Computed values

Compound & Space group & Theory & Remark & Result \\
\hline
HfNb₂Mo₃ & Cmmm & r2SCAN+D3(BJ)+SOC & - & unit-cell volume (Z = 2) 202.6 Å³ \\
PbSn4SeTe4 & I4mm & r²SCAN & - & unit-cell volume 647.3 Å³; number of atoms in the cell 20 \\
TiVZn₄ & F4̄3m & r²SCAN & not the ground state & unit-cell volume (Z = 4) 346.3 Å³ \\
K2HfCl2I4 & C2/m & r2SCAN+D3(BJ)-ATM & - & unit-cell volume (18 atoms) 654.7 Å³ \\
AuTeI & P2₁/c & PBEsol & - & unit-cell volume 391.1 Å³; number of formula units Z 4 \\
In₃AlSb₄ & R3m & optB88-vdW & - & unit-cell volume (hexagonal axes) 847.4 Å³; number of formula units Z 3 \\
Li₂Ti₆O₁₃ & C2/m & r²SCAN & - & unit-cell volume 520.4 Å³; number of formula units Z 2 \\
Hf₂Zr₂Al₃ & P6/mmm & r²SCAN & - & unit-cell volume 135.4 Å³; number of formula units Z 1 \\
Cd₂MgSeTe₂ & Cm & r²SCAN & - & unit-cell volume 388.5 Å³; number of formula units Z 2 \\
ZrWS₄ & P6̄m2 & PBE+D3(BJ) & - & unit-cell volume (6 atoms) 115.7 Å³ \\
PbSi₇C₈ & P3m1 & r²SCAN & - & unit-cell volume (Z = 1) 179.2 Å³ \\
SiC7 & P-43m & PBE & - & unit-cell volume 55.30 Å³; number of atoms in the cell 8 \\